First-principles data

Ti2Li in I4/mmm by PET-OMAD-S (machine-learned potential) => volume of the conventional unit cell (Z = 2) 104.3 Å³, volume per atom 17.38 Å³
BaCd2Pb2 in I4/mmm by DFT-r2SCAN => volume of the conventional unit cell 317.0 Å³, number of formula units Z 2